## AgLiLa4Mg6 (Fmm2, orthorhombic)
HSEsol results
volume of the unit cell (Z = 4): 1283 Å³
volume per atom: 26.73 Å³

## Cu2HgSnTe2S2 (C2)
DFT-r2SCAN results
volume of the unit cell: 407.8 Å³
number of formula units Z: 2